First-principles data

compound; space group; theory; remark; result
pyrochlore Cd2Os2O7; -; r2SCAN meta-GGA; -; cell volume V (Z = 8) 1060 Å³
PbSO3; P21/m; SevenNet-l3i5 (machine-learned potential); -; "cell volume V 155.7 Å³; number of atoms in the cell 10"
cadmium gallium tin arsenide CdGa2SnAs4; I-42m; DFT-LDA; -; "cell volume V 393.5 Å³; number of atoms in the cell 16"
rocksalt SnS; -; r2SCAN meta-GGA; -; cell volume V (8 atoms) 194.5 Å³
InGa3N3As; P3m1; DFT (PBEsol); -; cell volume V (8 atoms) 119.1 Å³
ZnSiN2; P3m1; PET-MAD-S 1.6 (machine-learned potential); -; "cell volume V (Z = 1) 41.75 Å³; volume per atom 10.44 Å³"
intermetallic AcPt2Sn2; P21/m; r2SCAN meta-GGA; -; "cell volume V (10 atoms) 236.0 Å³; volume per atom 23.60 Å³"
H5AsP2O10; P-1; MACE-MPA-0+D3(BJ) (machine-learned potential); -; cell volume V (18 atoms) 178.6 Å³
intermetallic TiAg2; Cmcm; DFT (PBEsol); not the ground state; "cell volume V 196.0 Å³; number of atoms in the cell 12"
vanadium nickel germanide VNi6Ge; P4/mmm; r2SCAN meta-GGA; -; "cell volume V 87.60 Å³; number of formula units Z 1; volume per atom 10.95 Å³"
SrCaPt3Zn; R3m; DFT (PBEsol); -; "cell volume V (hexagonal axes) 336.1 Å³; number of formula units Z 3"
intermetallic Y4HfRh5; P4/mmm; DFT (PBEsol); -; "cell volume V 188.3 Å³; number of atoms in the cell 10; volume per atom 18.83 Å³"
C3Si5; R3m; non-SCC DFTB (tight binding); doubtful: it relaxed to a cell whose proportions differ from the given one's by over 8%; cell volume V (hexagonal axes, 24 atoms) 357.4 Å³
rubidium lithium bismuth oxide RbLiBi2O4; C2; SevenNet-0+D3(BJ) (machine-learned potential); -; "cell volume V 309.0 Å³; number of atoms in the cell 16; volume per atom 19.31 Å³"
CdHgSSe; R3m; Stillinger-Weber (force field); -; "cell volume V (hexagonal axes) 316.4 Å³; number of formula units Z 3"
beryllium zinc oxide BeZnO2; Pmn21; DFT (PBE); -; "cell volume V (Z = 2) 74.96 Å³; volume per atom 9.370 Å³"
clinoenstatite-type MgGeO3; -; DFT (PBEsol); -; "cell volume V 437.3 Å³; number of atoms in the cell 40"
CsKSn2; P42/n; r2SCAN meta-GGA; -; "cell volume V 806.2 Å³; number of formula units Z 4; volume per atom 50.39 Å³"
barium scandium antimonide BaScSb2; P21/c; optB86b-vdW; -; "cell volume V (Z = 4) 530.6 Å³; volume per atom 33.16 Å³"
ZrTeSe; Cm; MACE-MPA-0 (machine-learned potential); -; cell volume V (12 atoms) 297.4 Å³
Be2(BO3)(OH); Pbca; HSEsol; -; cell volume V (64 atoms) 515.2 Å³
intermetallic FeCo2Pd; C2/m; r2SCAN meta-GGA; -; "cell volume V 100.8 Å³; number of formula units Z 2"
W; -; rev-vdW-DF2; -; "cell volume V (2 atoms) 31.87 Å³; volume per atom 15.94 Å³"
SbSiTe3; R-3; r2SCAN+rVV10; -; cell volume V (hexagonal axes, 30 atoms) 977.4 Å³
intermetallic Pd5Ag2Cu; I4/mmm; HSE06 hybrid DFT; -; "cell volume V 243.9 Å³; number of formula units Z 2"
GaBPSb; I212121; r2SCAN+SOC; -; "cell volume V 302.7 Å³; number of formula units Z 4"
YWO4; Cmmm; DFT (PBEsol); -; "cell volume V 154.1 Å³; number of atoms in the cell 12"
ZrSe2; R-3m; r2SCAN+D4; -; cell volume V (hexagonal axes, Z = 3) 241.2 Å³
BiAlB2O6; C2; SevenNet-0 (machine-learned potential); -; "cell volume V (20 atoms) 294.6 Å³; volume per atom 14.73 Å³"
full-Heusler TiRu2Al; -; DFT (PBEsol); -; cell volume V (16 atoms) 218.8 Å³
scheelite SrWO4; I41/a; vdW-DF2; -; "cell volume V 377.3 Å³; number of atoms in the cell 24"
copper scandium titanium nitride CuScTi9N9; P-1; r2SCAN meta-GGA; -; "cell volume V 202.6 Å³; number of formula units Z 1"